Computed values

Q: What does r²SCAN give for Ca6Sn2NF (#225)?
A: The mean longitudinal polar phonon is 26 meV.

Task: estimate the r²SCAN+rVV10 and r²SCAN result for 6R-PbI2 (R-3m).
Answer: mean longitudinal polar phonon 13 meV